Crystal & Space group & Theory & Unit cell volume (Z = 4) [Å³] \\
\hline
PbF2 & Fm-3m & r²SCAN & 207.6 \\